When hexagonal ScPd2Ga (P6_3/mmc, #194) is calculated with DFT (r2SCAN), the L* (CIELAB colour) is 68, the CIE 1976 a* coordinate is 7, the b* is -10 and the CIELAB chroma C* is 12.
We ran DFT (r2SCAN) on cubic MnGa4 (Im-3m, #229) and found that its L* (CIELAB colour) is 78, its CIE 1976 a* coordinate is -5, its b* is -5 and its CIELAB chroma C* is 7.
We ran PET-MAD-S 1.6 (machine-learned potential) on tetragonal CaMoSe4 (I4_1/a, #88) and found that its polycrystalline shear modulus in the Voigt-Reuss-Hill approximation is 13.64 GPa, its aggregate Young's modulus Y (VRH) is 36.52 GPa, its elastic stiffness constant C11 is 62.86 GPa, its elastic stiffness constant C12 is 29.41 GPa, its elastic stiffness constant C13 is 28.02 GPa and its elastic stiffness constant C33 is 46.91 GPa.
We ran r2SCAN+rVV10 on the dilute limit of Cu doping in rhombohedral Pt2Te3 (R-3m, #166) (remark: it replaces Pt) and found that its dissolution energy at saturation is 0.89 eV and its solute relaxation volume is -2.9 Å³ per solute atom.